Calculated properties

* MnZn3 (P4/mmm): PBE unit-cell volume 55.08 Å³, number of formula units Z 1
* ZrNH (F-43m): r2SCAN unit-cell volume 125.5 Å³, number of formula units Z 4
* Ba3SrRh2O9 (P-3m1): r2SCAN unit-cell volume 233.5 Å³, number of atoms in the cell 15
* YInAl4N6 (Cm): PBE unit-cell volume 297.6 Å³, number of atoms in the cell 24